Simulation summary

| Compound | Symmetry | Theory | Remark | Result | lab value |
|---|---|---|---|---|---|
| Ca2CoIrO6 | P21/c | r²SCAN+U | - | largest spin moment within a sphere 2.60 μB; best other order less best altermagnet -21 meV per magnetic atom | - |
| iron(II) fluoride | Pbcn | r²SCAN+U and HSE06 | has imaginary modes | electronic permittivity 2.41; refractive index 1.55; birefringence 0.015; reflectance below the gap 0.047; electronic polarisability 2.80 Å³ per formula unit; highest polar longitudinal frequency 525 cm-1 | FeF2 (tetragonal, P42/mnm): refractive index 1.514 (single crystal, at 589 nm, in the basal plane, 298 K) |
| AgSbTe | C2/m | r²SCAN+rVV10 | - | bulk over shear modulus 2.19; longitudinal sound speed 2.87 km/s; transverse sound speed 1.53 km/s; mean sound speed 1.71 km/s; Debye temperature 168 K; minimum lattice thermal conductivity 0.36 W/(m K) | - |
| Co2AlSi2 | P-3m1 | r2SCAN | - | rms displacement at 298 K (Co, c) 0.055 Å; rms displacement at 298 K (Co, perpendicular to c) 0.059 Å; rms displacement at 298 K (Al, c) 0.087 Å; rms displacement at 298 K (Al, perpendicular to c) 0.059 Å; rms displacement at 298 K (Si, c) 0.055 Å; rms displacement at 298 K (Si, perpendicular to c) 0.071 Å | - |